Computed values

At the DFT-r2SCAN level, BaNdCuO2(BO3) (No. 100) (T = 600 K) shows a cubic anharmonicity of the forces at classical thermal amplitudes as a percentage of the harmonic term of 21, a percentage share of four-phonon interactions in the scattering of heat-conducting phonons of 23 and a percentage of κ_lat carried by phonon coherences of 26.

According to DFT-r2SCAN, α-GeS has a formation enthalpy of -0.26 eV atom⁻¹. In experiments on it, the formation enthalpy is -69 kJ/mol (298 K).

According to r2SCAN+rVV10, Ti2IrSe6 (titanium iridium selenide) (No. 12) has an incompressibility of 39 GPa.

At the r2SCAN+D3(BJ) level, PtSSe (No. 12) (+1.2% equibiaxial strain in (100)) shows a lattice parameter a of 11.37 Å, a b-axis lattice constant of 3.644 Å, a unit-cell edge length c of 6.321 Å, a volumetric mass density of 7.874 g cm⁻³, a mean nearest-neighbour distance of 2.432 Å and a shortest Se nearest-neighbour distance of 2.506 Å.